DFT results

Calculations on Ca2Ni4Zn13 in R3m, #160 with DFT (r2SCAN) yield a conventional cell volume (hexagonal axes, 57 atoms) of 840.8 Å³ and a volume per atom of 14.75 Å³.
With PBE+D3(BJ), we obtain for HgZnGaSb2 in P2/m a conventional cell volume of 127.0 Å³ and a number of formula units Z of 1.
With DFT-PBEsol, we obtain for Sn2Zn3O5 in R3m, #160 a conventional cell volume (hexagonal axes, 30 atoms) of 419.5 Å³.
With DFT (r2SCAN), we obtain for ZnGeTeO6 in P312, #149 a conventional cell volume (Z = 1) of 97.02 Å³ and a volume per atom of 10.78 Å³.
Calculations on TiGeO4 in I-4m2, #119 with OFR2 yield a conventional cell volume of 132.6 Å³ and a number of formula units Z of 2.
Calculations on NiAs-type BiNi in P63/mmc with PET-OMat-S (machine-learned potential) yield a conventional cell volume of 78.23 Å³ and a number of formula units Z of 2.
With DFT (r2SCAN), we obtain for wurtzite BP in P63mc, #186 a conventional cell volume (4 atoms) of 46.69 Å³.
With DFT-PBEsol, we obtain for ordered InP0.75As0.25 in R3m, #160 a conventional cell volume (hexagonal axes, 24 atoms) of 625.5 Å³ and a volume per atom of 26.06 Å³.
Calculations on PbSb2S4 in R-3m, #166 with rev-vdW-DF2 yield a conventional cell volume (hexagonal axes, Z = 3) of 521.7 Å³.
Calculations on Au2Cl3F in C2, #5 with optB88-vdW yield a conventional cell volume (12 atoms) of 276.5 Å³.
Calculations on cubic perovskite SrNbO3 in Pm-3m with DFT-PBEsol yield a conventional cell volume (Z = 1) of 64.88 Å³.
With PET-MAD-S 1.6 (machine-learned potential), we obtain for ordered Ti2Te2.5S0.5 in C2/m, #12 a conventional cell volume of 474.8 Å³ and a number of atoms in the cell of 20.
Calculations on WO2 in Pna21, #33 with r2SCAN+U yield a conventional cell volume (36 atoms) of 392.8 Å³.
With r2SCAN+rVV10, we obtain for Ca3PbS4 in Pmmm, #47 a conventional cell volume of 190.5 Å³ and a number of atoms in the cell of 8.
With DFT-PBEsol, we obtain for hexagonal Ni2In in P63/mmc a conventional cell volume (Z = 2) of 80.74 Å³ and a volume per atom of 13.46 Å³.
With DFT (r2SCAN), we obtain for CaPdSb in Pnma a conventional cell volume of 271.7 Å³, a number of atoms in the cell of 12 and a volume per atom of 22.64 Å³.
With DFT (r2SCAN), we obtain for Al7P3AsSb3 in R3m, #160 a conventional cell volume (hexagonal axes, Z = 3) of 1029 Å³.
Calculations on ScFeAl4 in Pmma with DFT (r2SCAN) yield a conventional cell volume of 193.2 Å³, a number of atoms in the cell of 12 and a volume per atom of 16.10 Å³.
Calculations on CaBiS2Br in C2/m with optB88-vdW yield a conventional cell volume (Z = 4) of 557.2 Å³.
With DFT (r2SCAN), we obtain for NiCu3Al8 in Pm-3m, #221 a conventional cell volume (Z = 1) of 186.4 Å³.
Calculations on ZrOsIr4 in P4/mmm, #123 with DFT (r2SCAN) yield a conventional cell volume of 180.5 Å³ and a number of formula units Z of 2.
Calculations on GaInO3 in R3c, #161 with DFT-PBE yield a conventional cell volume (hexagonal axes, 30 atoms) of 348.6 Å³ and a volume per atom of 11.62 Å³.
With r2SCAN+D3(BJ)-ATM, we obtain for LiBiTeO6 in Imma a conventional cell volume of 551.1 Å³ and a number of atoms in the cell of 36.
With MACE-MPA-0 (machine-learned potential), we obtain for CaCdMn8As4 in P2/m, #10 (remark: doubtful: it relaxed to a cell whose proportions differ from the given one's by over 8%) a conventional cell volume (Z = 1) of 223.5 Å³ and a volume per atom of 15.97 Å³.
With DFT (r2SCAN), we obtain for ZnPtO3 in R3c, #161 a conventional cell volume (hexagonal axes, 30 atoms) of 317.4 Å³.
Calculations on Zr3Ni4Sb4 in I-42m, #121 with DFT (r2SCAN) yield a conventional cell volume of 442.2 Å³ and a number of formula units Z of 2.
With DFT-PBEsol, we obtain for CaLaIr4P4 in P4/mmm, #123 a conventional cell volume of 164.8 Å³ and a number of atoms in the cell of 10.
With PET-MAD-S 1.6 (machine-learned potential), we obtain for Ru2TaVO8 in Imm2, #44 a conventional cell volume of 254.7 Å³, a number of formula units Z of 2 and a volume per atom of 10.61 Å³.
Calculations on HgCd2BeTe4 in Pmc21, #26 with r2SCAN+rVV10 yield a conventional cell volume (Z = 4) of 992.6 Å³ and a volume per atom of 31.02 Å³.
With DFT (r2SCAN), we obtain for Tm6IO12 in R-3, #148 a conventional cell volume (hexagonal axes) of 745.6 Å³ and a number of formula units Z of 3.
With hybrid DFT (HSE06), we obtain for Ni4CuAgAl2 in Cmmm, #65 a conventional cell volume of 193.5 Å³, a number of formula units Z of 2 and a volume per atom of 12.09 Å³.
With rSCAN, we obtain for AlP in P63/mmc, #194 a conventional cell volume (4 atoms) of 78.21 Å³.